Simulation summary

We ran r2SCAN on the PdIn/diamond(110) metal-semiconductor junction and found that its interfacial energy per unit area (γ<sub>int</sub>) is 4.54 J m-2.
When YAg4Zn2 (I4/mmm) is calculated with r2SCAN, the ε<sub>1</sub> at 633 nm is -12 and the optical dielectric constant (imaginary part, 633 nm) is 14.